DFT results

According to r2SCAN with HSE06's shift, glassy 90.1SiO2·9.9B2O3 (remark: a learned potential made the glass) has a computed Tauc gap of 8.459 eV and a refractive index at 633 nm of 1.467.